First-principles data

| crystal | space group | method | result | experiment |
|---|---|---|---|---|
| AgRuTaO5 | Imma | DFT (r2SCAN) | computed smallest valence-to-conduction band separation at the same k-point 0.49 eV | - |
| ZnWO₃F₂ | Cmcm | hybrid DFT (HSE06) | computed smallest valence-to-conduction band separation at the same k-point 5.19 eV; computed fundamental gap including spin–orbit effects 5.05 eV; computed SOC-corrected minimum direct gap 5.16 eV | - |
| AsSe₂ | C2 | hybrid DFT (HSE06) | computed smallest valence-to-conduction band separation at the same k-point 2.18 eV | - |
| LiNp2F8 | C2/m | hybrid DFT (HSE06) | computed smallest valence-to-conduction band separation at the same k-point 0.39 eV | - |
| RbTlCaBr₆ | P3̄1c | r2SCAN+rVV10 | computed smallest valence-to-conduction band separation at the same k-point 2.16 eV; computed fundamental gap including spin–orbit effects 2.05 eV | - |
| CrSbF4 | Pmn21 | hybrid DFT (HSE06) | computed smallest valence-to-conduction band separation at the same k-point 2.17 eV; computed fundamental gap including spin–orbit effects 1.65 eV | - |
| CCl4 | P21/c | hybrid DFT (HSE06) | computed smallest valence-to-conduction band separation at the same k-point 5.95 eV; computed fundamental gap including spin–orbit effects 5.88 eV | - |
| CaCl2 | P42/mnm | hybrid DFT (HSE06) | computed smallest valence-to-conduction band separation at the same k-point 6.90 eV | CaCl2 (Pnnm): band gap 10.5 eV (single crystal, XPS and quantum yield) |
| FePdTeO₆ | P4₂nm | hybrid DFT (HSE06) | computed smallest valence-to-conduction band separation at the same k-point 1.40 eV | - |
| Na₄NiO₃ | Cc | r2SCAN+U | computed smallest valence-to-conduction band separation at the same k-point 1.89 eV | - |
| C4H16Cl2N2O10 | P21/c | hybrid DFT (HSE06) | computed smallest valence-to-conduction band separation at the same k-point 7.86 eV; computed fundamental gap including spin–orbit effects 7.86 eV | - |
| K₃PtF₇ | P4/mbm | DFT (r2SCAN) | computed smallest valence-to-conduction band separation at the same k-point 3.32 eV; computed fundamental gap including spin–orbit effects 3.12 eV | - |